Fe4Rh3Pt2 (C2/m, no. 12) was studied in r2SCAN, where its Drude plasma energy ħΩ_p equals 4.21 eV, its root-mean-square Fermi velocity equals 4.17 ×10⁵ m/s, its bulk resistivity × electron mean free path equals 15.1 ×10⁻¹⁶ Ω m², its plasma frequency along the direction where it is lowest equals 3.81 eV, its ħω_p (max) equals 4.76 eV and its product of bulk resistivity and mean free path (ρ0λ) along the optimal axis equals 12.8 ×10⁻¹⁶ Ω m². Within r2SCAN, Hf3PdPt12 (P4/mmm, no. 123) is found to have a Drude plasma energy ħΩ_p of 3.56 eV, a root-mean-square Fermi velocity of 3.47 ×10⁵ m/s, a bulk resistivity × electron mean free path of 15.9 ×10⁻¹⁶ Ω m², a plasma frequency along the direction where it is lowest of 2.06 eV, a ħω_p (max) of 4.10 eV and a product of bulk resistivity and mean free path (ρ0λ) along the optimal axis of 12.3 ×10⁻¹⁶ Ω m². Within r2SCAN, BaZnIn2Al (I-4m2, no. 119) is found to have a Drude plasma energy ħΩ_p of 4.47 eV, a root-mean-square Fermi velocity of 7.56 ×10⁵ m/s, a bulk resistivity × electron mean free path of 19.6 ×10⁻¹⁶ Ω m², a plasma frequency along the direction where it is lowest of 3.67 eV, a ħω_p (max) of 4.81 eV and a product of bulk resistivity and mean free path (ρ0λ) along the optimal axis of 17.5 ×10⁻¹⁶ Ω m². Mg4RhPtIn2 (P-6m2) was studied in r2SCAN, where its Drude plasma energy ħΩ_p equals 5.56 eV, its root-mean-square Fermi velocity equals 7.04 ×10⁵ m/s, its bulk resistivity × electron mean free path equals 12.0 ×10⁻¹⁶ Ω m², its plasma frequency along the direction where it is lowest equals 4.31 eV, its ħω_p (max) equals 6.09 eV and its product of bulk resistivity and mean free path (ρ0λ) along the optimal axis equals 10.3 ×10⁻¹⁶ Ω m². La2Pt4GaGe3 (P-4m2, no. 115) was studied in r2SCAN, where its Drude plasma energy ħΩ_p equals 4.15 eV, its root-mean-square Fermi velocity equals 5.06 ×10⁵ m/s, its bulk resistivity × electron mean free path equals 15.3 ×10⁻¹⁶ Ω m², its plasma frequency along the direction where it is lowest equals 2.10 eV, its ħω_p (max) equals 4.86 eV and its product of bulk resistivity and mean free path (ρ0λ) along the optimal axis equals 11.2 ×10⁻¹⁶ Ω m². Within r2SCAN, MnCu7 (Fm-3m, no. 225) is found to have a Drude plasma energy ħΩ_p of 5.50 eV, a root-mean-square Fermi velocity of 6.55 ×10⁵ m/s and a bulk resistivity × electron mean free path of 11.3 ×10⁻¹⁶ Ω m². Within r2SCAN, VW (Imma, no. 74) is found to have a Drude plasma energy ħΩ_p of 6.53 eV, a root-mean-square Fermi velocity of 5.25 ×10⁵ m/s, a bulk resistivity × electron mean free path of 6.84 ×10⁻¹⁶ Ω m², a plasma frequency along the direction where it is lowest of 5.77 eV, a ħω_p (max) of 7.06 eV and a product of bulk resistivity and mean free path (ρ0λ) along the optimal axis of 5.85 ×10⁻¹⁶ Ω m². Within r2SCAN+rVV10, Ba3Sc2Bi4 (C2/m) is found to have a Drude plasma energy ħΩ_p of 0.49 eV, a root-mean-square Fermi velocity of 1.50 ×10⁵ m/s, a bulk resistivity × electron mean free path of 375 ×10⁻¹⁶ Ω m², a plasma frequency along the direction where it is lowest of 0.31 eV, a ħω_p (max) of 0.70 eV and a product of bulk resistivity and mean free path (ρ0λ) along the optimal axis of 212 ×10⁻¹⁶ Ω m². HfNbZn4 (F-43m, no. 216) was studied in r2SCAN, where its Drude plasma energy ħΩ_p equals 2.65 eV, its root-mean-square Fermi velocity equals 2.76 ×10⁵ m/s and its bulk resistivity × electron mean free path equals 21.4 ×10⁻¹⁶ Ω m². Within r2SCAN, Hf4C2BiTe (P-6m2, no. 187) is found to have a Drude plasma energy ħΩ_p of 4.46 eV, a root-mean-square Fermi velocity of 6.75 ×10⁵ m/s, a bulk resistivity × electron mean free path of 17.0 ×10⁻¹⁶ Ω m², a plasma frequency along the direction where it is lowest of 2.88 eV, a ħω_p (max) of 5.06 eV and a product of bulk resistivity and mean free path (ρ0λ) along the optimal axis of 12.9 ×10⁻¹⁶ Ω m². Ca4Pt (Pm-3m, no. 221) was studied in r2SCAN, where its Drude plasma energy ħΩ_p equals 3.32 eV, its root-mean-square Fermi velocity equals 4.84 ×10⁵ m/s and its bulk resistivity × electron mean free path equals 23.5 ×10⁻¹⁶ Ω m². Within r2SCAN, ordered Zr0.5Ti0.5Sb0.5As0.5 (P-6m2, no. 187) is found to have a Drude plasma energy ħΩ_p of 2.11 eV, a root-mean-square Fermi velocity of 3.09 ×10⁵ m/s, a bulk resistivity × electron mean free path of 36.9 ×10⁻¹⁶ Ω m², a plasma frequency along the direction where it is lowest of 1.74 eV, a ħω_p (max) of 2.28 eV and a product of bulk resistivity and mean free path (ρ0λ) along the optimal axis of 32.1 ×10⁻¹⁶ Ω m².